Computed values

| Crystal | Symmetry | System | Functional | Remark | Result |
|---|---|---|---|---|---|
| B₂Cl₃I₃ | P-6 | - | PBEsol+D3(BJ) | doubtful: it includes the strain energy of another functional's geometry | formation energy -0.69 eV atom⁻¹ |
| RbTlNiBr₄ | P2₁/m | - | r²SCAN+U+rVV10 | - | theoretical direct band gap 2.27 eV; theoretical band gap in the presence of spin-orbit coupling 2.20 eV |
| Cu6MnTaSe8 | F-43m | - | r2SCAN | - | mean phonon frequency ⟨ω⟩ for Cu atoms 134 cm⁻¹; mean phonon frequency ⟨ω⟩ for Mn atoms 222 cm⁻¹; mean phonon frequency ⟨ω⟩ for Ta atoms 158 cm⁻¹; mean phonon frequency ⟨ω⟩ for Se atoms 158 cm⁻¹ |
| Hf₅SSe₉ | P3m1 | - | TM | - | theoretical max. energy gap near EF 0.567 eV; theoretical occupied-unoccupied gap 0.567 eV |
| MgZn₂S₃ | Cmc2₁ | - | r2SCAN | - | phonon cut-off frequency ν_max 393 cm⁻¹; frequency of the highest longitudinal optical (LO) mode at the Γ point 393 cm⁻¹; average phonon wavenumber 224 cm⁻¹; ΘD from the first moment of the phonon DOS 430 K; widest gap in the phonon density of states 36 cm⁻¹; vibrational zero-point energy 41.7 meV atom⁻¹ |
| Ba₃Bi₂O | Pbam | - | r²SCAN+rVV10 | - | mean atomic volume 35.0 Å³ per atom |
| Mg₈Cu₂AlZn | P422 | uniaxial strain ε = +1% along [001] | r2SCAN | - | wavenumber of the lowest-lying optical phonon at the Brillouin zone centre (negative if imaginary) 103.3 cm⁻¹ |
| YMnCo₃B | P6/mmm | - | r2SCAN | - | net magnetic moment μ 0.00 Bohr magnetons per atom |
| NbSiSe | P4/nmm | - | r²SCAN+rVV10 | metallic, and in good metals electrons carry most of the heat | B/G 1.57; longitudinal speed of sound 4.54 km/s; shear sound velocity 2.67 km/s; vm 2.95 km/s; θD 333 K; minimum lattice thermal conductivity 0.79 W/(m·K) |
| Ta₃Al₂C(100)/Hf₂N₂S(01-11) contact | - | - | r²SCAN+rVV10 with HSE06 band edges | this method failed a lab check: a barrier's change between two metals on one substrate | Schottky barrier height for electrons 0.229 eV; Schottky barrier height for holes 1.52 eV |
| YFeCo3B | P6/mmm | - | PBEsol | - | bulk resistivity at room temperature 140.0 μΩ·cm |
| K6GaBi3 | P21/m | - | r²SCAN+rVV10 | - | band center ε_6s − E_VBM of occupied Bi states -9.95 eV; Bi 6p PDOS per atom integrated over occupied states 4.3; band center ε_6p − E_VBM of occupied Bi states -1.08 eV |
| KAu | Pm-3m | - | r2SCAN | - | electronic density of states at the Fermi level N(EF) 0.018 per eV per atom |
| CaWON₂ | P1 | electrons | HSE06 with spin–orbit coupling | - | thermopower at 900 K for a doping level of 1e+18 cm⁻³ -669 uV/K; thermopower at 900 K for a doping level of 1e+19 cm⁻³ -471 uV/K; thermopower at 900 K for a doping level of 1e+20 cm⁻³ -277 uV/K; thermopower at 900 K for a doping level of 1e+21 cm⁻³ -98 uV/K |
| Mg₆PdZn₅ | P2/m | - | r2SCAN | - | R(450 nm) 81 %; R(550 nm) 84 %; R(633 nm) 85 %; R(650 nm) 85 % |
| LiTiRhGe | F-43m | - | r2SCAN | - | Voigt–Reuss–Hill shear modulus 75.52 GPa; Young's modulus (Voigt–Reuss–Hill average) 194.9 GPa; second-order elastic constant C11 208.9 GPa; second-order elastic constant C12 128.3 GPa; second-order elastic constant C44 114.9 GPa |